DFT results

| compound | space group | functional | computed E_gap [eV] |
|---|---|---|---|
| CuRbS | I4/mmm | DFT-r2SCAN | 1.84 |